First-principles data

Crystal  Symmetry  System  Theory  Remark  Binding energy of the complex (Si_{Hf}′′ + Sr_{Hf}′′ -> (Si_{Hf}–Sr_{Hf})′′′′, energy cost of separating the pair) [eV]
HfO2  Pca21  Si on Hf's site next to Sr on Hf's site  HSE06  some electrons of Si_Hf–Sr_Hf(-4) may be the host's own  -0.11